Calculated properties

## Y4CoAt5 (space group #12)
r2SCAN+rVV10 results
energy above the convex hull: 2 meV atom⁻¹
D(EF): 0.23 per eV per atom
γ_bare: 5.5 mJ/(mol K²)
crystal density: 6.99 g/cm^3
ΔHf (incl. SOC): -0.880 eV atom⁻¹

## Si0.87Mg0.13O0.478N0.928 glass
r2SCAN+rVV10 results
remark: a learned potential made the glass
vibrational entropy (300 K): 1.38 k_B per atom
zero-point vibrational energy (ZPVE): 106 meV atom⁻¹

## LaPdSiN (space group #129)
DFT (r2SCAN) results
energy above the convex hull: 0.0 meV atom⁻¹
cohesive energy Ec: 5.63 eV atom⁻¹
D(EF): 0.41 per eV per atom
γ_bare: 3.84 mJ/(mol K²)
crystal density: 7.13 g/cm^3

## Ca3PtIn3Si2 (space group #189)
DFT (r2SCAN) results
energy above the convex hull: 83 meV atom⁻¹
cohesive energy Ec: 3.84 eV atom⁻¹
D(EF): 0.26 per eV per atom
γ_bare: 5.58 mJ/(mol K²)
crystal density: 5.87 g/cm^3
ΔHf (incl. SOC): -0.671 eV atom⁻¹

## Mg4IrBi (space group #15)
DFT (r2SCAN) results
energy above the convex hull: 71 meV atom⁻¹
cohesive energy Ec: 2.98 eV atom⁻¹
D(EF): 0.38 per eV per atom
γ_bare: 5.34 mJ/(mol K²)
crystal density: 5.63 g/cm^3
ΔHf (incl. SOC): -0.258 eV atom⁻¹

## HfZr5Al3 (space group #193)
DFT (r2SCAN) results
energy above the convex hull: 25 meV atom⁻¹
cohesive energy Ec: 5.44 eV atom⁻¹
D(EF): 0.80 per eV per atom
γ_bare: 16.92 mJ/(mol K²)
crystal density: 6.46 g/cm^3
ΔHf (incl. SOC): -0.378 eV atom⁻¹

## TaPt7 (space group #12)
DFT (r2SCAN) results
energy above the convex hull: 36 meV atom⁻¹
cohesive energy Ec: 6.41 eV atom⁻¹
D(EF): 0.67 per eV per atom
γ_bare: 12.72 mJ/(mol K²)
crystal density: 20.77 g/cm^3
ΔHf (incl. SOC): -0.420 eV atom⁻¹

## BaSr5O6 (space group C2/m)
r2SCAN, harmonic results
ratio of upper to lower edge energy of the lowest-energy phonon gap with the r2SCAN meta-GGA (taken as 1 if gapless): 1
phonon zero-point energy computed with the r2SCAN functional: 39.1 meV atom⁻¹
vib. entropy (298 K, r2SCAN): 347 J/(mol K)